Simulation summary

formula & symmetry & method & cell volume V [Å³] & number of formula units Z \\
\hline
trigonal Zn4STe3 & P3m1, #156 & PET-MAD-S 1.6 (machine-learned potential) & 209.9 & 1 \\